Sc2TaRu5Si2 in P4/mbm was studied in r2SCAN meta-GGA, where its 400–700 nm absorption cross section per volume of a sphere in water in the small-particle limit equals 7.6 μm²/μm³ and its 700–1350 nm absorption cross section per volume of a sphere in water in the small-particle limit equals 3.2 μm²/μm³. Within r2SCAN meta-GGA, Y2Pd2Ga3 in C2/m is found to have a 400–700 nm absorption cross section per volume of a sphere in water in the small-particle limit of 22 μm²/μm³ and a 700–1350 nm absorption cross section per volume of a sphere in water in the small-particle limit of 4.8 μm²/μm³. Within r2SCAN meta-GGA, Ta3Ir4Zn in P4/mmm is found to have a 400–700 nm absorption cross section per volume of a sphere in water in the small-particle limit of 9.8 μm²/μm³ and a 700–1350 nm absorption cross section per volume of a sphere in water in the small-particle limit of 7.5 μm²/μm³. La4SBr5 in C2/m was studied in r2SCAN+rVV10, where its 400–700 nm absorption cross section per volume of a sphere in water in the small-particle limit equals 30 μm²/μm³ and its 700–1350 nm absorption cross section per volume of a sphere in water in the small-particle limit equals 11 μm²/μm³.